Q: What does PBE+D3(BJ) give for ZrPtS4 (P2/m, #10)?
A: The unit-cell volume is 118.1 Å³ and the number of atoms in the cell is 6.